Simulation summary

With r2SCAN, we obtain for a (1 0 0)-oriented surface of tetragonal LaNiAs2 [P4/nmm, #129] (9.9 Å slab) a work function φ of 3.74 eV.
With AM05, we obtain for a (1 1 0)-oriented surface of cubic VCrFe2 [F-43m, #216] (6.0 Å slab) (remark: doubtful) a work function φ of 4.59 eV.
With r2SCAN, we obtain for the (103) surface of BaMg5Ag2 [Immm] (ending in Ag over BaMg5) a work function φ of 3.26 eV.
With HSE06, we obtain for a (1 1 0)-oriented surface of monoclinic Hf2Zr2N3 [C2/m, #12] (9.2 Å slab) a work function φ of 3.40 eV.